DFT results

Ag2Mg4Pt (No. 166) / r2SCAN / elastic stiffness C11: 114 GPa / elastic stiffness C12: 54.0 GPa / elastic stiffness C13: 42.1 GPa / elastic stiffness C33: 107 GPa / elastic stiffness C44: 32.2 GPa / elastic stiffness C14: -3.1 GPa
Mo5Si2As (Fmmm), spin-orbit: if heavy / r²SCAN with the coupling to phonons / electronic heat capacity coefficient calculated with r2SCAN, after any correction for spin-orbit interaction: 32.42 mJ/(mol K²)
pyrochlore lutetium dititanate, -1% uniaxial strain along [001] / DD-RSH-CAM / calculated Eg: 5.45 eV
Al2AsGa4N5 (No. 8) / r2SCAN / average nearest-neighbor distance at the 4-coordinate As site: 2.272 Å
Br2F4Rb2W (No. 139) / r²SCAN+U+rVV10 shifted to the HSE06 gap / calculated excess of the optical onset over the energy gap: 1.38 eV / direct optical absorption onset E_onset at 10 μm⁻¹: 5.38 eV / direct absorption coefficient at 589 nm: 0.00 per μm / ideal solar cell efficiency η (thickness L = 0.5 μm, direct absorption): 0.2 %
Ca2Cl2NiO10Te4 (No. 2) / r²SCAN+U / nickel site moment: 1.67 μB / chlorine site moment: 0.04 μB
Al3Hf2Ni (No. 166) / r2SCAN / density ρ: 8.53 g/cm3 / E_hull (compound itself excluded from the hull): 11 meV/atom / cohesive energy: 5.28 eV atom⁻¹ / electronic DOS g(EF): 0.32 per eV per atom
Ca2ScPuO6 (P21/c) / r²SCAN+U / formation energy relative to the convex hull: 21 meV/atom / density ρ: 5.86 g/cm3